Task: estimate the r²SCAN result for SnGe3 (space group P-4m2).
Answer: unit cell volume 103.1 Å³ and number of formula units Z 1

Task: estimate the optB88-vdW result for Pt3Se4Te2 (space group P3m1).
Answer: unit cell volume (Z = 1) 210.4 Å³ and volume per atom 23.38 Å³

Task: estimate the PET-OMAD-S+D3(BJ) (machine-learned potential) result for wurtzite SnC.
Answer: unit cell volume (Z = 2) 62.39 Å³

Q: What does r²SCAN give for TaAgCu4 (space group F-43m)?
A: The unit cell volume is 316.0 Å³ and the number of atoms in the cell is 24.

Q: What does r²SCAN+rVV10 give for LaPaN2Se (space group Amm2)?
A: The unit cell volume is 203.9 Å³, the number of formula units Z is 2 and the volume per atom is 20.39 Å³.

Task: estimate the rev-vdW-DF2 result for Pt3TeSe3S2 (space group Cm).
Answer: unit cell volume (Z = 2) 379.6 Å³

Q: What does GGA-PBEsol give for MgCu2SnTe4 (space group I-4)?
A: The unit cell volume (16 atoms) is 469.2 Å³.

Task: estimate the r²SCAN result for LaMgTiN3 (space group Fddd).
Answer: unit cell volume (Z = 16) 1235 Å³

Task: estimate the GGA-PBEsol result for BeHgGeTe4 (space group I-4).
Answer: unit cell volume (Z = 2) 409.9 Å³

Task: estimate the PBE+D3(BJ) result for lonsdaleite (C) (space group P6_3/mmc).
Answer: unit cell volume 22.59 Å³ and number of atoms in the cell 4

Q: What does GGA-PBEsol give for Pu4BiAs3 (space group Pm-3m)?
A: The unit cell volume is 207.0 Å³ and the number of atoms in the cell is 8.

Task: estimate the rVV10 result for LiYI4 (space group P2/m).
Answer: unit cell volume (Z = 1) 221.5 Å³

Q: What does HSE give for HfMg5 (space group Cmmm)?
A: The unit cell volume (12 atoms) is 265.0 Å³ and the volume per atom is 22.09 Å³.

Q: What does r²SCAN give for Co2Sn3Pb (space group Pn-3m)?
A: The unit cell volume is 240.7 Å³ and the number of formula units Z is 2.

Task: estimate the r²SCAN result for LaRuAsO (space group P4/nmm).
Answer: unit cell volume (8 atoms) 145.8 Å³ and volume per atom 18.23 Å³

Task: estimate the PET-OMat-S (machine-learned potential) result for Zn2YSnN (space group P4/mmm).
Answer: unit cell volume (5 atoms) 89.87 Å³ and volume per atom 17.97 Å³

Task: estimate the r²SCAN+rVV10 result for Sr3CoO6 (space group C2/m).
Answer: unit cell volume 272.8 Å³ and number of atoms in the cell 20

Q: What does rSCAN give for YNiRh4 (space group Cmmm)?
A: The unit cell volume (12 atoms) is 191.0 Å³.

Task: estimate the AM05 result for Mg3ZnO4 (space group Cmmm).
Answer: unit cell volume 153.5 Å³ and number of formula units Z 2

Q: What does MACE-MPA-0 (machine-learned potential) give for PbSb2O6 (space group P-31m)?
A: The unit cell volume (Z = 1) is 137.6 Å³.

Task: estimate the GGA-PBEsol result for HfCo6Ge4Si2 (space group P-6m2).
Answer: unit cell volume 161.4 Å³ and number of atoms in the cell 13

Q: What does GGA-PBE give for antifluorite Rb2S (space group Fm-3m)?
A: The unit cell volume (12 atoms) is 474.9 Å³.

Q: What does GGA-PBEsol give for MoSbAs (space group Cmc21)?
A: The unit cell volume is 227.5 Å³ and the number of formula units Z is 4.

Q: What does PET-OMAD-S (machine-learned potential) give for LiSeSbS (space group Pm)?
A: The unit cell volume is 88.08 Å³ and the number of formula units Z is 1.